{"compound": "BaLaCu2Ge2", "space_group": "P-3m1", "method": "PET-OMat-S (machine-learned potential)", "unit cell volume (Z = 1) [Å³]": 146.2}
{"compound": "LiHfTiO4", "space_group": "Imma", "method": "r²SCAN", "unit-cell volume [Å³]": 332.1, "number of formula units Z": 4}
{"compound": "Mg2HgTe3", "space_group": "I-4m2", "method": "r2SCAN+rVV10", "unit cell volume (12 atoms) [Å³]": 406.0}
{"compound": "Ti7CN6", "space_group": "R-3m", "method": "GFN1-xTB (tight binding)", "volume of the unit cell (hexagonal axes, 42 atoms) [Å³]": 389.6}
{"compound": "CsLuCdBr6", "space_group": "P312", "method": "HSE06", "cell volume V (Z = 1) [Å³]": 369.2, "volume per atom [Å³]": 41.03}
{"compound": "KHS", "space_group": "Pmc21", "method": "PBEsol", "unit cell volume (Z = 4) [Å³]": 367.5, "volume per atom [Å³]": 30.63}
{"compound": "IrAsO4", "space_group": "C2/c", "method": "MACE-MPA-0 (machine-learned potential)", "cell volume (Z = 4) [Å³]": 296.4}
{"compound": "orthorhombic germanium(II) telluride", "method": "rev-vdW-DF2", "unit-cell volume (Z = 4) [Å³]": 216.0, "volume per atom [Å³]": 26.99}
{"compound": "MnCuZnGa", "space_group": "Pmmm", "method": "r²SCAN", "unit cell volume [Å³]": 53.68, "number of atoms in the cell": 4}
{"compound": "ScBi2", "space_group": "P4/nmm", "method": "r²SCAN", "volume of the unit cell (Z = 2) [Å³]": 167.7}
{"compound": "Co2ZnGe2", "space_group": "P-3m1", "method": "HSE06", "volume of the unit cell [Å³]": 65.63, "number of atoms in the cell": 5}
{"compound": "niobium indium carbide MAX phase", "method": "r²SCAN", "volume of the conventional unit cell [Å³]": 126.6, "number of atoms in the cell": 8, "volume per atom [Å³]": 15.83}
{"compound": "KLaHf2O6", "space_group": "I-42m", "method": "r2SCAN+D3(BJ)", "unit cell volume [Å³]": 270.5, "number of atoms in the cell": 20}
{"compound": "ordered LiTa0.5Nb0.5RuGe", "space_group": "P-4m2", "method": "r²SCAN", "cell volume V [Å³]": 112.4, "number of atoms in the cell": 8, "volume per atom [Å³]": 14.05}
{"compound": "PtIn", "space_group": "P6_3/mmc", "method": "r²SCAN", "volume of the conventional unit cell [Å³]": 81.32, "number of formula units Z": 2}
{"compound": "Ti3Se", "space_group": "Cmcm", "method": "r²SCAN", "cell volume [Å³]": 260.5, "number of atoms in the cell": 16}
{"compound": "Y3Pd2Zn9", "space_group": "Immm", "method": "r²SCAN", "unit cell volume [Å³]": 487.8, "number of atoms in the cell": 28}
{"compound": "elemental manganese (Mn)", "space_group": "R-3m", "method": "MS-B86bl", "unit cell volume (hexagonal axes, 9 atoms) [Å³]": 93.37}
{"compound": "WAlO4", "space_group": "Cmmm", "method": "PBEsol", "cell volume V (12 atoms) [Å³]": 119.5}
{"compound": "ordered TaCo2Ga0.75Al0.25", "space_group": "P4/mmm", "method": "r²SCAN", "unit cell volume [Å³]": 206.9, "number of atoms in the cell": 16}
{"compound": "disodium sulfite (Na2SO3)", "space_group": "P-3", "method": "HSE06+D3", "unit cell volume (12 atoms) [Å³]": 149.9}
{"compound": "In3GaTe4", "space_group": "Cmcm", "method": "PBEsol", "cell volume V [Å³]": 951.5, "number of formula units Z": 4, "volume per atom [Å³]": 29.74}
{"compound": "Ga4NbSe8", "space_group": "C2/m", "method": "PBEsol", "unit cell volume [Å³]": 620.8, "number of formula units Z": 2}
{"compound": "InGa3PSb3", "space_group": "Pmm2", "method": "r2SCAN+D3(BJ)", "volume of the unit cell [Å³]": 220.5, "number of formula units Z": 1}
{"compound": "WAu5", "space_group": "Cmmm", "method": "HSE06", "unit cell volume [Å³]": 205.8, "number of atoms in the cell": 12}
{"compound": "beta-tritin tetranitride", "method": "PET-OMat-S (machine-learned potential)", "cell volume V [Å³]": 240.0, "number of atoms in the cell": 14}
{"compound": "ScS2", "space_group": "C2/m", "method": "r²SCAN", "volume of the conventional unit cell (12 atoms) [Å³]": 236.1}
{"compound": "CsLiI2", "space_group": "P4/nmm", "method": "HSE06", "unit-cell volume [Å³]": 340.7, "number of formula units Z": 2}
{"compound": "BaV2TeO8", "space_group": "P2_1/c", "method": "r²SCAN", "unit-cell volume [Å³]": 722.9, "number of atoms in the cell": 48, "volume per atom [Å³]": 15.06}
{"compound": "ordered Sn0.5Si0.25Ge0.25O2", "space_group": "Pmmm", "method": "PBEsol", "unit cell volume (12 atoms) [Å³]": 126.1}
{"compound": "SnSSe", "space_group": "R3m", "method": "rev-vdW-DF2", "remark": "doubtful: it relaxed to a cell whose proportions differ from the given one's by over 8%", "unit cell volume (hexagonal axes) [Å³]": 217.3, "number of formula units Z": 3}
{"compound": "NaP3O8", "space_group": "C2/m", "method": "r²SCAN", "volume of the unit cell (24 atoms) [Å³]": 261.8}